r2SCAN+rVV10 run on AuPS₂ in Pm, absolute temperature 600 K finished: lattice thermal conductivity κ_L in the a direction = 4.8 W/m·K, b-axis lattice thermal conductivity = 7.8 W/m·K, c-axis phonon thermal conductivity k_ph = 1.5 W/m·K
r2SCAN+U run on Mn2Pt2O7 in Fd-3m, at 600 K (remark: metallic, and in good metals electrons carry most of the heat; the lattice part leaves out scattering by electrons, so may be too high) finished: lattice component of thermal conductivity (κ_l) = 4.0 W/m·K, isotopically pure κ_ph = 4.0 W/m·K, lattice thermal conductivity at a grain size of 100 nm = 3.2 W/m·K, lattice thermal diffusivity = 1.1 mm²/s, isochoric heat capacity Cv = 3.57 MJ/(m³ K), heat-capacity-weighted relative anharmonic linewidth (% of phonon frequency) = 5.4
r2SCAN+U run on MgCoSnO4 in Imma, at 600 K finished: lattice component of thermal conductivity (κ_l) = 9.7 W/m·K, isotopically pure κ_ph = 9.8 W/m·K, lattice thermal conductivity at a grain size of 100 nm = 5.7 W/m·K, lattice thermal diffusivity = 2.9 mm²/s, isochoric heat capacity Cv = 3.30 MJ/(m³ K), heat-capacity-weighted relative anharmonic linewidth (% of phonon frequency) = 2.6
r²SCAN run on CuInAl4Se8 in C2, at 300 K finished: lattice thermal conductivity κ_L in the a direction = 5.0 W/m·K, b-axis lattice thermal conductivity = 5.6 W/m·K, c-axis phonon thermal conductivity k_ph = 5.1 W/m·K
r²SCAN run on zinc monoxide in R3m, absolute temperature 300 K finished: lattice thermal conductivity κ_L in the a direction = 41 W/m·K, b-axis lattice thermal conductivity = 41 W/m·K, c-axis phonon thermal conductivity k_ph = 41 W/m·K [experiment: ZnO (P63mc): thermal conductivity 54 W/(m K) (single crystal, along c, 300 K); ZnO (wurtzite, P63mc): thermal conductivity 60 W/(m K) (in the basal plane)]
r²SCAN run on filled skutterudite ThFe₄P₁₂, absolute temperature 600 K finished: lattice component of thermal conductivity (κ_l) = 8.8 W/m·K, isotopically pure κ_ph = 9.5 W/m·K, lattice thermal conductivity at a grain size of 100 nm = 7.0 W/m·K, lattice thermal diffusivity = 3.1 mm²/s, isochoric heat capacity Cv = 2.84 MJ/(m³ K), heat-capacity-weighted relative anharmonic linewidth (% of phonon frequency) = 0.71
r²SCAN run on SrBOF₃ in P2₁/c, absolute temperature 600 K finished: lattice thermal conductivity κ_L in the a direction = 1.1 W/m·K, b-axis lattice thermal conductivity = 0.89 W/m·K, c-axis phonon thermal conductivity k_ph = 2.4 W/m·K
r²SCAN run on PdSi₄P₄ in P1, absolute temperature 600 K finished: lattice component of thermal conductivity (κ_l) = 5.5 W/m·K, isotopically pure κ_ph = 5.5 W/m·K, lattice thermal conductivity at a grain size of 100 nm = 3.3 W/m·K, lattice thermal diffusivity = 2.5 mm²/s, isochoric heat capacity Cv = 2.19 MJ/(m³ K), heat-capacity-weighted relative anharmonic linewidth (% of phonon frequency) = 1.7
r²SCAN run on magnesium boronitride in P4/mmm, absolute temperature 600 K finished: lattice thermal conductivity κ_L in the a direction = 8.4 W/m·K, b-axis lattice thermal conductivity = 8.4 W/m·K, c-axis phonon thermal conductivity k_ph = 5.2 W/m·K
r²SCAN run on α-Sn in Fd-3m, at 300 K finished: lattice component of thermal conductivity (κ_l) = 23 W/m·K, isotopically pure κ_ph = 25 W/m·K, lattice thermal conductivity at a grain size of 100 nm = 6.9 W/m·K, lattice thermal diffusivity = 20 mm²/s, isochoric heat capacity Cv = 1.13 MJ/(m³ K), heat-capacity-weighted relative anharmonic linewidth (% of phonon frequency) = 0.74 [experiment: Sn (β (white tin), I41/amd): thermal conductivity 0.64 W/(cm K)]
r2SCAN+rVV10 run on Eu₃As₂S₈ in R-3c, absolute temperature 300 K finished: lattice component of thermal conductivity (κ_l) = 0.42 W/m·K, isotopically pure κ_ph = 0.42 W/m·K, lattice thermal conductivity at a grain size of 100 nm = 0.39 W/m·K, lattice thermal diffusivity = 0.28 mm²/s, isochoric heat capacity Cv = 1.52 MJ/(m³ K), heat-capacity-weighted relative anharmonic linewidth (% of phonon frequency) = 6.3
r2SCAN+U run on Mn₃Nb₆O₁₁ in P-3m1, absolute temperature 600 K finished: lattice component of thermal conductivity (κ_l) = 5.6 W/m·K, isotopically pure κ_ph = 5.6 W/m·K, lattice thermal conductivity at a grain size of 100 nm = 3.8 W/m·K, lattice thermal diffusivity = 1.8 mm²/s, isochoric heat capacity Cv = 3.17 MJ/(m³ K), heat-capacity-weighted relative anharmonic linewidth (% of phonon frequency) = 2.6